## lanthanum iridium germanide La5Ir2Ge (No. 140)
DFT (r2SCAN) results
states at Fermi level with spin-orbit coupling: 0.85 per eV per atom

## AgZnPO4 (P21/c), F on O's site, site 4e at 0.07 0.12 0.19, in the growth that favours it most
r2SCAN with HSE06 band edges results
formation energy with Fermi level in mid gap: 1.42 eV